r2SCAN+rVV10 predicts that Y₈CAs₃Te₃ (R3̄m) has an Y–C nearest-neighbor distance of 2.55 Å, an Y–As nearest-neighbor distance of 2.81 Å and an Y–Te nearest-neighbor distance of 3.08 Å.

r²SCAN predicts that GaZnNaF₆ (P3̄1c) has a Ga–F nearest-neighbor distance of 1.90 Å, a Zn–F nearest-neighbor distance of 2.03 Å and a Na–F nearest-neighbor distance of 2.32 Å.